- Ba5Gd8Co4O21 (space group I4/m), 155Gd Mössbauer spectrum: r²SCAN mean isomer shift δ with respect to a source in SmPd3 0.51 mm/s